DFT results

compound  space group  method  result
LiMnRh4Al6  P-3m1  r²SCAN  unit cell volume 160.9 Å³; number of atoms in the cell 12
Sc4Zr  I4/m  PBEsol  unit cell volume (10 atoms) 230.6 Å³
Cu2Ge3As2Te2  Imm2  r2SCAN+rVV10  unit cell volume 858.6 Å³; number of formula units Z 4
La4N3H  R-3m  r²SCAN  volume of the unit cell (hexagonal axes) 445.0 Å³; number of atoms in the cell 24
La3Au3SbAs2H3  R3  PET-MAD-S 1.6 (machine-learned potential)  cell volume V (hexagonal axes) 701.6 Å³; number of atoms in the cell 36
ScTaGa  P4/nmm  PBEsol  unit-cell volume (Z = 2) 113.3 Å³
LaTeF  P6_3/mmc  r²SCAN  volume of the conventional unit cell (6 atoms) 145.7 Å³; volume per atom 24.28 Å³
SmAs2O4Br  P4/mmm  HSE06  volume of the conventional unit cell (8 atoms) 118.3 Å³; volume per atom 14.78 Å³
Y3SiC  Pm-3m  PBEsol  cell volume V (Z = 1) 106.9 Å³; volume per atom 21.39 Å³
LaYN2  P-1  PBE  volume of the unit cell 267.8 Å³; number of formula units Z 4
LaFe2Si2  I4/mmm  optB86b-vdW  unit cell volume 160.6 Å³; number of formula units Z 2
NbMoSe2Te2  P-6m2  rev-vdW-DF2  unit cell volume 140.1 Å³; number of formula units Z 1
RbFe(SO4)2  C2/m  r²SCAN  unit cell volume (Z = 2) 371.3 Å³; volume per atom 15.47 Å³
Pd2PtHg2O8  C2/m  LAK  volume of the unit cell (26 atoms) 354.1 Å³
Mg7Al  Fm-3m  r²SCAN  volume of the unit cell (Z = 4) 694.4 Å³; volume per atom 21.70 Å³
NbO2  P21/c  r²SCAN  volume of the conventional unit cell 140.6 Å³; number of atoms in the cell 12
ScTiAs  I4/mmm  r²SCAN  cell volume 214.7 Å³; number of formula units Z 4
ScTi  Pbcm  r²SCAN  cell volume V 171.8 Å³; number of formula units Z 4
In4AsP3  P-43m  MACE-MPA-0 (machine-learned potential)  conventional cell volume 219.0 Å³; number of atoms in the cell 8
cubic perovskite CsHgF3  Pm-3m  PBE  unit cell volume 101.9 Å³; number of formula units Z 1
Sr3VMoO7  I4mm  MACE-MPA-0 (machine-learned potential)  unit-cell volume (Z = 2) 329.5 Å³
Ti3InN  Pm-3m  LDA  unit-cell volume 70.11 Å³; number of formula units Z 1
Sm3Bi4  P4/nmm  r2SCAN+rVV10  volume of the unit cell (14 atoms) 447.2 Å³; volume per atom 31.94 Å³
Tl3SbS3  R3m  r²SCAN  unit cell volume (hexagonal axes, Z = 3) 609.0 Å³